DFT results

r²SCAN+rVV10 run on cubic FeGeRuTi in F-43m finished: volume of the unit cell = 204.5 Å³, number of formula units Z = 4
PET-OMAD-S (machine-learned potential) run on Ga2AsN in P-4m2 finished: unit cell volume (4 atoms) = 65.66 Å³